Computed values

CHGNet 0.3.0 (machine-learned potential) gives orthorhombic CaSrC₂O₆ [Pmc2₁] a volume of the unit cell (20 atoms) of 256.9 Å³.
r2SCAN predicts that tetragonal Zn₄TeSe₂S [I-42m] has a unit cell volume of 371.7 Å³ and a number of atoms in the cell of 16.
MEAM (force field) predicts that tetragonal Co₃Fe [I4/mmm] has a unit-cell volume of 181.3 Å³ and a number of atoms in the cell of 16.
r2SCAN predicts that orthorhombic EuNa₂O₃ [Cmmm] has a volume of the conventional unit cell (Z = 2) of 174.7 Å³.
r2SCAN gives cubic AlAuYLi [F-43m] a cell volume V of 295.1 Å³ and a number of atoms in the cell of 16.
r2SCAN+rVV10 gives monoclinic Pb₂Tl₂Te₃ [C2/c] a cell volume (28 atoms) of 1019 Å³ and a volume per atom of 36.39 Å³.
r2SCAN gives rhombohedral PbRh₃KS₂ [R-3m] a cell volume V (hexagonal axes) of 478.2 Å³ and a number of atoms in the cell of 21.
vdW-DF-cx gives cubic Tl₃PBr₆ [Fm-3m] a cell volume of 1327 Å³ and a number of formula units Z of 4.